{"compound": "Hf₆IrTe₂", "space_group": "P-62m, no. 189", "method": "r2SCAN", "volume-normalised absorption cross-section of a small spherical particle in water over 400–700 nm [μm²/μm³]": 13, "volume-normalised absorption cross-section of a small spherical particle in water over 700–1350 nm [μm²/μm³]": 3.9}
{"compound": "La₂Pd₃Ge₅", "space_group": "Ibam, no. 72", "method": "r2SCAN", "volume-normalised absorption cross-section of a small spherical particle in water over 400–700 nm [μm²/μm³]": 17, "volume-normalised absorption cross-section of a small spherical particle in water over 700–1350 nm [μm²/μm³]": 6.0}
{"compound": "Tb2Pd2Sn", "space_group": "P4/mbm", "method": "r2SCAN", "volume-normalised absorption cross-section of a small spherical particle in water over 400–700 nm [μm²/μm³]": 16, "volume-normalised absorption cross-section of a small spherical particle in water over 700–1350 nm [μm²/μm³]": 6.5}
{"compound": "Hf₂Pd₆Au", "space_group": "C2/m, no. 12", "method": "r2SCAN", "volume-normalised absorption cross-section of a small spherical particle in water over 400–700 nm [μm²/μm³]": 12, "volume-normalised absorption cross-section of a small spherical particle in water over 700–1350 nm [μm²/μm³]": 5.2}